DFT results

HSE06 predicts that bismuth orthoarsenate [P2_1/m, #11] has an E_form of -1.31 eV per atom. Measurements on BiAsO4 (phase not stated) find a formation enthalpy of -795.21 kJ/mol (298.15 K).
r2SCAN+U predicts that AlFeO3 [Pnma, #62] has an E_form of -2.48 eV per atom.
PET-MAD-S 1.6 (machine-learned potential) predicts that Ag3I4Li [I-42m, #121] has an E_form of -0.69 eV per atom.
WC gives GeLaPd2Sb [P4/nmm, #129] an E_form of -0.89 eV per atom.
r2SCAN predicts that Sc3IrIn2Al3 [P-62m] has an E_form of -0.71 eV per atom.
PBEsol gives Hf2Ni4Sb4Zr [I-42m, #121] an E_form of -0.65 eV per atom.
r2SCAN+D3(BJ)-ATM predicts that ditantalum pentoxide [Cmmm, #65] has an E_form of -3.08 eV per atom. Measurements on Ta2O5 (phase not stated) find a formation enthalpy of -2047 kJ/mol (298 K).
r2SCAN predicts that a disordered solid solution of Cu0.733Pd0.267RhO2 [R-3m, #166] has an E_form of -0.77 eV per atom.
r2SCAN+U predicts that Ni2O7Y2 [Fd-3m, #227] has an E_form of -2.21 eV per atom.
r2SCAN predicts that B6Fe2Y [Immm, #71] has an E_form of -0.45 eV per atom.
PET-OMat-S (machine-learned potential) gives BaGa2Ge2 [I4/mmm, #139] an E_form of -0.34 eV per atom.
r2SCAN+rVV10 gives HKSe [I4mm, #107] an E_form of -0.76 eV per atom. Measurements on HKSe (R-3m) find a formation enthalpy of -150 kJ/mol.
PBEsol predicts that Ti2CoNiSi4 [Pm] has an E_form of -0.68 eV per atom.
r2SCAN predicts that RhTaTi [Cmcm, #63] has an E_form of -0.51 eV per atom.
r2SCAN gives Fe9Al2Si [P-3m1] an E_form of -0.19 eV per atom.
r2SCAN predicts that CaRh5Sb2 [Immm, #71] has an E_form of -0.41 eV per atom.